Calculated properties

Calculations on SrLa2YCo in P4/mmm with r2SCAN meta-GGA yield a principal component of the electric field gradient at the strontium site of 0.70 ×10²¹ V/m², a (Vxx − Vyy)/Vzz at the Sr site of 0.00, a magnitude of CQ(Sr) of 5.17 MHz, a highest Sr NQR frequency of 0.861 MHz, a principal component of the electric field gradient at the lanthanum site of -3.84 ×10²¹ V/m² and a (Vxx − Vyy)/Vzz at the La site of 0.69.

With r2SCAN meta-GGA, we obtain for RhNiY in Imma, No. 74 a principal component of the electric field gradient at the yttrium site of -0.48 ×10²¹ V/m², a (Vxx − Vyy)/Vzz at the Y site of 0.75, a principal component of the electric field gradient at the nickel site of -2.21 ×10²¹ V/m², a (Vxx − Vyy)/Vzz at the Ni site of 0.52, a magnitude of CQ(Ni) of 8.65 MHz and a highest Ni NQR frequency of 4.51 MHz.